Calculated properties

Q: What does r2SCAN give for tetragonal Al₄Ir₃Os (I4/mmm, No. 139)?
A: The unit-cell volume is 214.1 Å³ and the number of atoms in the cell is 16.

Task: estimate the r2SCAN+rVV10 result for monoclinic Cl₂INY₂ (C2/m, No. 12).
Answer: unit cell volume (Z = 4) 654.7 Å³

Task: estimate the PET-OMat-S (machine-learned potential) result for rhombohedral Cd₃MgS₂Se₂ (R3m, No. 160).
Answer: unit cell volume (hexagonal axes) 653.3 Å³ and number of formula units Z 3

Task: estimate the HSE06 result for orthorhombic AuBiRb₂ (Cmcm, No. 63).
Answer: unit-cell volume (16 atoms) 646.2 Å³

Q: What does PET-OMat-S+D3(BJ) (machine-learned potential) give for Ba3Zn2NiO6 (C2)?
A: The conventional cell volume (24 atoms) is 409.6 Å³ and the volume per atom is 17.07 Å³.

Task: estimate the mBEEF result for SrPtZn (P-6m2).
Answer: conventional cell volume 72.32 Å³ and number of formula units Z 1

Q: What does r2SCAN give for N-phase sodium niobate?
A: The conventional cell volume (hexagonal axes, Z = 6) is 358.1 Å³.

Q: What does r2SCAN+rVV10 give for orthorhombic AuBaLaS₃ (Cmcm, No. 63)?
A: The conventional cell volume (Z = 4) is 615.6 Å³.

Q: What does SevenNet-0 (machine-learned potential) give for CdSiO3 (Cm)?
A: The unit-cell volume is 232.1 Å³ and the number of formula units Z is 4.

Q: What does PBEsol give for cubic ordered Ba₀.₅Sr₀.₅TiO₃ (Fm3̄m, No. 225) (remark: doubtful: the cells may differ in a second way, such as a distortion that only some of them made, so their differences needn't come from the stated change)?
A: The unit cell volume (40 atoms) is 490.2 Å³.

Q: What does r2SCAN+rVV10 give for tetragonal BCo₂NiY (P4/mmm, No. 123)?
A: The volume of the unit cell is 60.41 Å³, the number of formula units Z is 1 and the volume per atom is 12.08 Å³.

Q: What does r2SCAN+rVV10 give for orthorhombic ClNO₂Th₂ (Pmmn, No. 59)?
A: The cell volume (Z = 2) is 202.6 Å³.

Q: What does PBE give for hexagonal CsCaCl₃ (cesium calcium chloride) (P6₃/mmc, No. 194)?
A: The volume of the conventional unit cell is 348.7 Å³ and the number of atoms in the cell is 10.

Task: estimate the r2SCAN+rVV10 result for tetragonal ordered InSb₀.₅P₀.₅ (I4̄2d, No. 122).
Answer: cell volume 474.9 Å³ and number of atoms in the cell 16

Q: What does HSE06 give for cubic Al₂Ni (Fm3̄m, No. 225)?
A: The volume of the unit cell (Z = 4) is 179.0 Å³ and the volume per atom is 14.92 Å³.

Q: What does r2SCAN+rVV10 give for monoclinic Hf₂S₅Se₂Ta₂Te (Cm, No. 8)?
A: The unit cell volume is 547.2 Å³, the number of formula units Z is 2 and the volume per atom is 22.80 Å³.

Q: What does MACE-MPA-0 (machine-learned potential) give for rhombohedral Se₆TeZn₇ (R3m, No. 160)?
A: The unit-cell volume (hexagonal axes) is 1032 Å³ and the number of atoms in the cell is 42.

Q: What does r2SCAN give for orthorhombic GeMoTi (Pmm2, No. 25)?
A: The unit-cell volume is 93.54 Å³ and the number of formula units Z is 2.

Task: estimate the r2SCAN result for Co4HfNbSi4 (Cmmm).
Answer: unit cell volume 256.3 Å³, number of formula units Z 2 and volume per atom 12.82 Å³

Task: estimate the PBEsol result for rhombohedral LuOPZn (R3̄m, No. 166).
Answer: unit cell volume (hexagonal axes) 369.8 Å³ and number of atoms in the cell 24

Task: estimate the r2SCAN+rVV10 result for tetragonal Sb₂ScY (P4/mmm, No. 123).
Answer: volume of the unit cell (4 atoms) 110.0 Å³

Task: estimate the PBEsol result for cubic InNiPtRu (F4̄3m, No. 216).
Answer: unit cell volume (Z = 4) 235.4 Å³

Q: What does vdW-DF-cx give for orthorhombic CsGdTe₃Zn (Cmcm, No. 63)?
A: The volume of the unit cell is 846.7 Å³ and the number of formula units Z is 4.

Q: What does r2SCAN give for tetragonal AuPt₅ (P4/mmm, No. 123)?
A: The volume of the unit cell (6 atoms) is 93.96 Å³.